DFT results

Within HISS, LuSi (Cmcm) is found to have a conventional cell volume (Z = 4) of 159.3 Å³.

rhombohedral InCdSbS (R3m, No. 160) was studied in r2SCAN0, where its conventional cell volume (hexagonal axes) equals 359.0 Å³ and its number of atoms in the cell equals 12.

Within r²SCAN, orthorhombic lithium nickel vanadate (LiNiVO4) (Imma, No. 74) is found to have a conventional cell volume of 271.9 Å³ and a number of atoms in the cell of 28.

Mg2CdO2(SO4) (P-1) was studied in r²SCAN, where its conventional cell volume (Z = 2) equals 238.8 Å³.

rhombohedral BaFrF3 (R3c, No. 161) was studied in HSE06, where its conventional cell volume (hexagonal axes) equals 772.3 Å³ and its number of atoms in the cell equals 30.

Within rVV10, monoclinic GaInSb2Se2Te4 (Pm, No. 6) is found to have a conventional cell volume of 303.5 Å³ and a number of formula units Z of 1.

Within r²SCAN, Nb2O2F3 (C2/c) is found to have a conventional cell volume (Z = 4) of 360.8 Å³ and a volume per atom of 12.89 Å³.

Within PBEsol, monoclinic Zr4SeS (C2/m, No. 12) is found to have a conventional cell volume of 490.9 Å³ and a number of formula units Z of 4.